Computed values

## CsRbSe [F-43m]
r2SCAN meta-GGA results
volume of the conventional unit cell (Z = 4): 566.2 Å³

## InSc3AlN5 [Cm]
MS2 results
volume of the conventional unit cell: 221.6 Å³
number of atoms in the cell: 20

## PtS2F2 [C2/m]
optB88-vdW results
volume of the conventional unit cell: 190.8 Å³
number of formula units Z: 2

## Ta2O5 [I4/mmm]
SCAN results
volume of the conventional unit cell: 261.5 Å³
number of atoms in the cell: 14

## HfZrRu2 [P4/mmm]
r2SCAN meta-GGA results
volume of the conventional unit cell: 68.32 Å³
number of formula units Z: 1

## SiGe2N4 [P2_1/m]
PET-OMAD-S (machine-learned potential) results
volume of the conventional unit cell (Z = 2): 164.0 Å³
volume per atom: 11.71 Å³

## V2Mo2O11 [R-3m]
r2SCAN+U results
volume of the conventional unit cell (hexagonal axes, 45 atoms): 633.1 Å³

## CoAgSn8 [C222]
SevenNet-l3i5 (machine-learned potential) results
volume of the conventional unit cell: 497.0 Å³
number of formula units Z: 2

## zinc-blende CdSe
DFT (PBE) results
volume of the conventional unit cell: 238.0 Å³
number of formula units Z: 4

## BSi2P [I-42d]
DFT (PBEsol) results
volume of the conventional unit cell: 241.7 Å³
number of atoms in the cell: 16

## Mg2PAs3 [Cmc2_1]
MS-PBEl results
volume of the conventional unit cell: 597.6 Å³
number of atoms in the cell: 24

## In3AlP3As [Pmmm]
DFT-LDA results
volume of the conventional unit cell (8 atoms): 158.6 Å³

## KYTe2 [R3m]
r2SCAN meta-GGA results
volume of the conventional unit cell (hexagonal axes): 432.8 Å³
number of atoms in the cell: 12

## SrCaTi2O6 [Fm-3m]
RPBE results
volume of the conventional unit cell (40 atoms): 493.2 Å³
volume per atom: 12.33 Å³

## delafossite AgScO2
r2SCAN meta-GGA results
volume of the conventional unit cell (hexagonal axes, 12 atoms): 165.2 Å³

## C2GeSi5 [P3m1]
HSE06 hybrid DFT results
volume of the conventional unit cell: 118.9 Å³
number of formula units Z: 1
volume per atom: 14.86 Å³